First-principles data

bilayer with Mo0.25W0.75Se2 on top of MoS2 / r2SCAN+rVV10 / binding energy: 17.62 meV/Å² / spacing: 3.483 Å / interface dipole: -0.051 eV
bilayer with WTeSe on top of PtSe2 / r2SCAN+rVV10 / binding energy: 16.16 meV/Å² / spacing: 3.471 Å / interface dipole: -0.063 eV
bilayer with HgI2 on top of ZrS3 / r2SCAN+rVV10 / binding energy: 10.78 meV/Å² / spacing: 3.549 Å / interface dipole: 0.004 eV
bilayer with WSeS on top of PtTe2 / r2SCAN+rVV10 / binding energy: 15.79 meV/Å² / spacing: 3.585 Å / interface dipole: 0.085 eV
bilayer with SnSe2 on top of MoSTe / r2SCAN+rVV10 (remark: unreliable, as it has next to no gap) / binding energy: 16.2 meV/Å² / spacing: 3.67 Å
bilayer with BiOCl on top of MoSeTe / r2SCAN+rVV10 / binding energy: 13.7 meV/Å² / spacing: 3.59 Å / interface dipole: -0.0362 eV
WS2 on ZrSe3 / r2SCAN+rVV10 / binding energy: 17.14 meV/Å² / spacing: 3.465 Å / interface dipole: 0.071 eV